formula & symmetry & system & method & remark & result & measured \\
\hline
TiRu$_{2}$Ni & I-4m2 & - & GAM & - & heat of formation -0.2 eV per atom & - \\
InMoO$_{4}$ & Cmmm & - & r2SCAN+U & - & heat of formation -2.0 eV per atom & - \\
In$_{2}$TeS$_{4}$ & I4/m & - & r2SCAN+rVV10 & - & largest phonon frequency in the Brillouin zone 359 1/cm; phonon band centre 182 1/cm; first-moment Debye temperature 349 K; maximum phonon gap 25 1/cm; zero-point energy 33.9 meV atom⁻¹; heat capacity per unit mass at constant volume and 298 K 0.332 J/(g K) & - \\
Na$_{2}$LaPaS$_{4}$ & P2/m & - & DFT (r2SCAN) & - & heat of formation -1.9 eV per atom & - \\
K$_{3}$PdH$_{3}$ & P4$_{2}$/mnm & - & DFT (r2SCAN) & - & closest Pd–H contact distance 1.66 Å; closest K–H contact distance 2.63 Å & - \\
LaTiAlGe2 & I-4m2 & W substituting for Ti, 1 in 5 & DFT (r2SCAN) & - & ΔE$_{sub}$ 2.0 eV & - \\
Gd$_{2}$GeO$_{5}$ & Pnma & - & r2SCAN and HSE06 & - & electronic dielectric constant 3.66; ε$_{ion}$ 10.6; refractive index 1.91; optical birefringence 0.034; normal-incidence reflectivity from ε$_{∞}$ 0.098; α$_{e}$ 12.2 Å³ per formula unit & Gd2GeO5 (P21/c): refractive index = 1.941 \\
Sr2CeIrO6 & P21/c & - & DFT (r2SCAN) & - & Sr 4d projected DOS at the Fermi level (states/eV per Sr atom) 0.018; Ce 5d projected DOS at the Fermi level (states/eV per Ce atom) 0.016; Ce 4f projected DOS at the Fermi level (states/eV per Ce atom) 0.20; Ir 5d projected DOS at the Fermi level (states/eV per Ir atom) 0.86; O 2p projected DOS at the Fermi level (states/eV per O atom) 0.070 & - \\
Sc6AsP2Sb3 & C2/m & -1% biaxial strain in the (010) plane & SevenNet-l3i5 (machine-learned potential) & - & average volume per atom 22 Å3/atom & - \\
TiVMn & Imma & - & DFT (r2SCAN) & - & Curie point temperature 1070 K; mean-field transition temperature T$_{MF}$ 1610 K & - \\
a-Si:H (30 at.% H, density 1.919 g/cm³) & - & - & r2SCAN+rVV10 & a learned potential made the glass; this method failed its lab check; its conductivities tend to be low & AF thermal conductivity at 300 K 0.482 W/(m·K); thermal diffusivity (300 K) 0.298 mm²/s & - \\
Sc3S4 & Cmmm & - & DFT (r2SCAN) & - & imaginary part of the interband dielectric function at 0.5 eV 0.48; imaginary part of the interband dielectric function at 0.75 eV 0.17; imaginary part of the interband dielectric function at 1 eV 0.13; imaginary part of the interband dielectric function at 1.25 eV 0.28; imaginary part of the interband dielectric function at 1.5 eV 0.84; imaginary part of the interband dielectric function at 2 eV 0.48 & - \\
WFe$_{2}$Ni & P4/mmm & under 7.5 GPa & optB88-vdW & - & density of states within about 0.2 eV of the Fermi energy 0.824 states/eV per atom; ⟨v$_{F}$⟩ 2.661 10⁵ m/s; degree of spin polarisation around E$_{F}$ -37.79 %; largest local magnetic moment (spin contribution) 1.044 μ_B & - \\
Zn$_{3}$Sb$_{2}$(NH$_{3}$)$_{12}$S$_{8}$·2NH$_{3}$ & P-1 & - & r2SCAN+rVV10 & - & elastic tensor component C$_{44}$ 6.5 GPa; elastic tensor component C$_{55}$ 5.6 GPa; elastic tensor component C$_{66}$ 8.5 GPa; elastic tensor component C$_{14}$ 0.4 GPa; elastic tensor component C$_{15}$ 2.1 GPa; elastic tensor component C$_{16}$ -0.1 GPa & - \\
VPt$_{4}$Se$_{8}$Te$_{2}$ & P3m1 & - & r2SCAN+D3(BJ) & - & net magnetization 0.1 μ_B/atom & - \\
Tb$_{2}$Tl & Pmmn & - & DFT (r2SCAN) & - & unscreened plasma energy of the conduction electrons 2.01 eV; minimum unscreened ħω_p over polarizations 1.94 eV; lowest volume plasmon energy E$_{p}$ 11.96 eV; α$_{s}$ (opaque sample) 47 %; T$_{vis}$ of a 10 nm film 28 %; spectral width of the hyperbolic regime 0.00 eV & - \\
RhIrCuSn & F-43m & - & DFT (r2SCAN) & - & CIE 1976 lightness 78; CIELAB a* (+ red, − green) -2; CIELAB b* 8; C* 8 & - \\
Fm-3m NaH(100) on Fd-3m Si(111), fit 2 & - & - & r2SCAN+rVV10 & - & minimum distance across the interface d$_{min}$ 1.55 Å & - \\
β-MoB & Cmcm & -1.6% uniaxial strain along [010] & DFT (r2SCAN) & - & strain energy per atom 3.653 meV atom⁻¹; uniaxial stress σ (positive in tension) -7.215 GPa & - \\
SnPt2Se6 & P-3m1 & +1.5% biaxial strain in the (0001) plane & r2SCAN+D3(BJ) & - & lowest ω$_{opt}$(Γ) (< 0 if imaginary) 22.70 1/cm & - \\
mu-Ta$_{6}$Fe$_{7}$ & - & - & DFT (r2SCAN) & - & plasma frequency 2.18 eV; rms band velocity at the Fermi level 1.82 ×10⁵ m/s; product of resistivity and mean free path 21.3 ×10⁻¹⁶ Ω m²; minimum plasma energy ħω_p 1.27 eV; largest intraband plasma frequency 2.51 eV; resistivity–mean free path product along the best axis 16.2 ×10⁻¹⁶ Ω m² & - \\
NaMg$_{2}$InSe$_{2}$S$_{2}$ & Fmm2 & - & WC & doubtful: it includes the strain energy of another functional's geometry & mixing energy relative to NaMg$_{2}$InSe$_{4}$ and NaMg$_{2}$InS$_{4}$ in the I-42m structure 3.318 meV atom⁻¹ & - \\
WS2 on In2Se3-tet & - & - & r2SCAN+rVV10 & - & areal binding energy 14.66 meV Å⁻²; interlayer spacing 3.464 Å; interface dipole energy 0.006 eV & - \\
Ca2SeS & P4/nmm & - & DFT (r2SCAN) & - & ratio of bulk to shear moduli (K/G) 1.43; speed of sound (longitudinal) 5.80 km/s; S-wave velocity V$_{S}$ 3.49 km/s; Debye sound velocity v$_{D}$ 3.86 km/s; Debye temperature (Θ$_{D}$) 395 K; minimum phonon thermal conductivity 0.84 W/(m·K) & - \\